First-principles data

Formula; Space group; Method; Result
Hf2AuC; P63/mmc; DFT-r2SCAN; "current spin polarisation (positive for majority spin) 0.00 %; minimum plasma frequency over all directions 3.50 eV; largest plasma energy ħω_p along any direction 4.20 eV; ρ0λ 12.2 10⁻¹⁶ Ω m²; ρλ along the best axis 11.1 10⁻¹⁶ Ω m²; ρ0λ along the worst transport axis 15.0 10⁻¹⁶ Ω m²"
As2 Bi2 K5; #12; r2SCAN+rVV10; "current spin polarisation (positive for majority spin) 0.00 %; vF (rms) 2.98 10⁵ m/s; minimum plasma frequency over all directions 0.44 eV; ρ0λ 107.1 10⁻¹⁶ Ω m²; ρλ along the best axis 42.8 10⁻¹⁶ Ω m²; ρ0λ along the worst transport axis 669.3 10⁻¹⁶ Ω m²"
Al1 Ga2 Pt2; #156; DFT-r2SCAN; "current spin polarisation (positive for majority spin) 0.00 %; minimum plasma frequency over all directions 4.08 eV; largest plasma energy ħω_p along any direction 6.17 eV; ρ0λ 17.3 10⁻¹⁶ Ω m²; ρλ along the best axis 14.3 10⁻¹⁶ Ω m²; ρ0λ along the worst transport axis 29.8 10⁻¹⁶ Ω m²"
B2 Nb2 Ta1; #127; DFT-r2SCAN; "current spin polarisation (positive for majority spin) 0.00 %; minimum plasma frequency over all directions 4.12 eV; largest plasma energy ħω_p along any direction 5.47 eV; ρ0λ 15.2 10⁻¹⁶ Ω m²; ρλ along the best axis 11.2 10⁻¹⁶ Ω m²; ρ0λ along the worst transport axis 18.5 10⁻¹⁶ Ω m²"
TiO; P-62m; DFT-r2SCAN; "current spin polarisation (positive for majority spin) 0.00 %; minimum plasma frequency over all directions 1.89 eV; largest plasma energy ħω_p along any direction 1.96 eV; ρ0λ 54.5 10⁻¹⁶ Ω m²; ρλ along the best axis 53.4 10⁻¹⁶ Ω m²; ρ0λ along the worst transport axis 57.0 10⁻¹⁶ Ω m²"
La1 S2 Te4 Y1; #38; r2SCAN+rVV10; "current spin polarisation (positive for majority spin) 0.00 %; vF (rms) 17.16 10⁵ m/s; minimum plasma frequency over all directions 0.27 eV; ρ0λ 19.3 10⁻¹⁶ Ω m²; ρλ along the best axis 12.4 10⁻¹⁶ Ω m²; largest plasma energy ħω_p along any direction 8.25 eV"